According to r2SCAN+rVV10, Cd₂PI in I-42d, tetragonal has a unit cell volume of 505.1 Å³ and a number of formula units Z of 4.
According to DFT (PBEsol), GaVSe4 in P-1 has a unit cell volume of 481.3 Å³, a number of atoms in the cell of 24 and a volume per atom of 20.05 Å³.
At the r2SCAN meta-GGA level, ordered BaAgAs₀.₅Sb₀.₅ in Amm2, orthorhombic shows a unit cell volume of 358.2 Å³ and a number of atoms in the cell of 12.
According to HSE06 hybrid DFT, Al₂Rh₄FeHg in P4/mmm, tetragonal has a conventional cell volume of 113.3 Å³ and a number of atoms in the cell of 8.
At the DFT (PBEsol) level, AuBa₂O₂Cl in R-3m, rhombohedral shows a unit cell volume (hexagonal axes, Z = 3) of 452.7 Å³.
According to HSEsol, Au₄NiMg₂ in I4/mmm, tetragonal has a unit cell volume (Z = 2) of 237.1 Å³.
According to MACE-MPA-0 (machine-learned potential), PdMgSrBa in R3m, rhombohedral has a cell volume (hexagonal axes, 12 atoms) of 461.3 Å³.
At the PET-OMAD-S (machine-learned potential) level, thallium bismuth sulfide in R-3m, rhombohedral shows a unit cell volume (hexagonal axes) of 312.6 Å³, a number of formula units Z of 3 and a volume per atom of 26.05 Å³.
At the r2SCAN meta-GGA level, Ag2GeSiTe4 in Fmm2 shows a cell volume (32 atoms) of 982.1 Å³.
According to DFT (PBE), Mn₃Cr₂₀P₆ in Fm-3m, cubic has a unit cell volume (Z = 4) of 1397 Å³ and a volume per atom of 12.04 Å³.
At the DFT (PBE) level, InCe₃H in Pm-3m, cubic shows a volume of the conventional unit cell of 118.3 Å³, a number of formula units Z of 1 and a volume per atom of 23.66 Å³.
According to revPBE+D3, octasulfur monoxide in Cmc2₁, orthorhombic has a unit cell volume (36 atoms) of 816.5 Å³.
At the PET-OMAD-S (machine-learned potential) level, Al₆AsP₂Sb₃ in Cm, monoclinic shows a unit cell volume (Z = 2) of 598.4 Å³.
According to rev-vdW-DF2, HfOTe in P3m1, trigonal has a unit cell volume (3 atoms) of 59.24 Å³.
At the r2SCAN meta-GGA level, InTa₃ in P4/mmm, tetragonal shows a unit cell volume (Z = 1) of 74.81 Å³.
At the SevenNet-0 (machine-learned potential) level, AlGa₅P₂As₄ in R3, rhombohedral shows a cell volume (hexagonal axes) of 817.4 Å³ and a number of formula units Z of 3.